Q: What does HSE give for LiCuGa₂Se₄ (space group I4̄2m) (in the unit cell of LiCuAl₂Se₄)?
A: The lowest optical phonon frequency at Γ (imaginary shown as negative) is 71.15 1/cm.

Q: What does PET-OMAD-S+D3(BJ) (machine-learned potential) give for BaRuCdH6 (space group Cm)?
A: The lowest optical phonon frequency at Γ (imaginary shown as negative) is 80.32 1/cm.

Task: estimate the r²SCAN result for Ag₂ZnPbS₄ (space group I4̄).
Answer: lowest optical phonon frequency at Γ (imaginary shown as negative) 30.82 1/cm

Q: What does r²SCAN give for CaAl₂P₂ (space group R3̄m)?
A: The lowest optical phonon frequency at Γ (imaginary shown as negative) is 125.6 1/cm, the average lattice thermal conductivity at 300 K is 19.97 W/m-K, the lattice thermal conductivity κ⊥ (normal to c) at 300 K is 21.27 W/m-K, the κph ∥ c at 300 K is 17.37 W/m-K and the isotropic average of the lattice thermal conductivity tensor at 300 K in the absence of isotopic disorder is 20.36 W/m-K.

Task: estimate the HSE03 result for SrFe₂S₄ (space group I4/m).
Answer: lowest optical phonon frequency at Γ (imaginary shown as negative) -64.82 1/cm

Task: estimate the r²SCAN result for Hf2PdSb3 (space group P-4m2).
Answer: lowest optical phonon frequency at Γ (imaginary shown as negative) 52.97 1/cm

Task: estimate the r²SCAN result for AcScTeO₆ (space group P312) (+2% strain along [0001], no Poisson relaxation).
Answer: lowest optical phonon frequency at Γ (imaginary shown as negative) 101.2 1/cm

Q: What does GGA-PBEsol give for MgGa2GeN4 (space group I-42m) (-1.5% uniaxial strain along [001])?
A: The lowest optical phonon frequency at Γ (imaginary shown as negative) is 202.3 1/cm.

Q: What does PET-OMat-S (machine-learned potential) give for TaNb₅C₆ (space group R32)?
A: The lowest optical phonon frequency at Γ (imaginary shown as negative) is 113.8 1/cm.

Task: estimate the GGA-PBEsol result for Ta₄NbW (space group C2/m).
Answer: lowest optical phonon frequency at Γ (imaginary shown as negative) 109.5 1/cm

Q: What does r²SCAN give for Ag₂Ga₂S₃Te (space group C2) (biaxially strained by +1.5% in the (010) plane, cell otherwise fixed)?
A: The lowest optical phonon frequency at Γ (imaginary shown as negative) is 29.17 1/cm.

Task: estimate the PET-OMat-S (machine-learned potential) result for Cu₂CdGeS₂Te₂ (space group Fmm2).
Answer: lowest optical phonon frequency at Γ (imaginary shown as negative) 40.40 1/cm, average lattice thermal conductivity at 300 K 2.047 W/m-K and isotropic average of the lattice thermal conductivity tensor at 300 K in the absence of isotopic disorder 2.066 W/m-K

Task: estimate the rVV10 result for CH2ClF (space group P21).
Answer: lowest optical phonon frequency at Γ (imaginary shown as negative) 53.31 1/cm

Task: estimate the GGA-PBEsol result for CaZnGe (space group P-62m).
Answer: lowest optical phonon frequency at Γ (imaginary shown as negative) 97.44 1/cm

Task: estimate the HSE result for Pd3Zn (space group Pm-3m) (+1.5% biaxial strain in the (001) plane, other dimensions held).
Answer: lowest optical phonon frequency at Γ (imaginary shown as negative) 119.0 1/cm

Task: estimate the r2SCAN+D3(BJ) result for As₄S₇ (space group P1̄).
Answer: lowest optical phonon frequency at Γ (imaginary shown as negative) -96.24 1/cm

Q: What does rVV10 give for Sn₂OH₂ (space group C2/m) (in the unit cell of Sn₂OF₂)?
A: The lowest optical phonon frequency at Γ (imaginary shown as negative) is 42.39 1/cm.

Task: estimate the HSE result for WCuAl2 (space group I4/mmm).
Answer: lowest optical phonon frequency at Γ (imaginary shown as negative) 85.08 1/cm

Q: What does GGA-PBEsol give for ZnO (zinc(II) oxide) (space group I4/m)?
A: The lowest optical phonon frequency at Γ (imaginary shown as negative) is 70.31 1/cm.

Task: estimate the PET-OMat-S (machine-learned potential) result for Ga₃Al₃P₂Sb₄ (space group P3m1) (uniaxial strain ∥ [112̄0]: -0.75%).
Answer: lowest optical phonon frequency at Γ (imaginary shown as negative) 29.90 1/cm

Task: estimate the GGA-PBEsol result for Al₃PAs₂ (space group Cmc2₁).
Answer: lowest optical phonon frequency at Γ (imaginary shown as negative) 74.16 1/cm, orientationally averaged electronic relative permittivity εr,∞ 9.145, average lattice thermal conductivity at 300 K 33.58 W/m-K, isotropic average of the lattice thermal conductivity tensor at 300 K in the absence of isotopic disorder 33.58 W/m-K and long-wavelength index of refraction (isotropic average) 3.024

Task: estimate the r²SCAN result for TaNbV₃ (space group Cm) (under 9 GPa).
Answer: lowest optical phonon frequency at Γ (imaginary shown as negative) 136.9 1/cm

Q: What does GGA-PBEsol give for Si3Ge7 (space group R3m) (-1% biaxial strain in the (0001) plane)?
A: The lowest optical phonon frequency at Γ (imaginary shown as negative) is 47.55 1/cm.

Task: estimate the HSE result for TaCo₂Al (space group P4/mmm).
Answer: lowest optical phonon frequency at Γ (imaginary shown as negative) 144.9 1/cm